Pb5Ca (P4/mmm, No. 123); r²SCAN; mean atomic volume: 30.3 A^3/atom
CaTiSiO5(100)/K2PtS2(001) heterojunction; r2SCAN+rVV10 with HSE06 band edges; valence-band edge of CaTiSiO5 above that of K2PtS2: -3.62 eV; conduction-band edge of CaTiSiO5 above that of K2PtS2: -1.28 eV
RhSr2SbO6 (P2_1/c, No. 14), (010) surface, terminated by 2 O over Sr, from the bulk band edges; r²SCAN; conduction band minimum below the vacuum level: 4.31 eV
MoTi2Ge6 (C222, No. 21), (001) surface, t_film = 20.1 Å; HSE12; density of states N(E) averaged over approximately EF ± 0.2 eV: 0.421 states/eV per atom